We ran r2SCAN on C on O's site in rutile SnO2 in P42/mnm (remark: C_O(+6) may not be converged; C_O(+4) may not be converged; the host may rearrange around C_O(+4); the host may rearrange around C_O(+6)) and found that its ε(6+/4+) − Ev is 0.16 eV.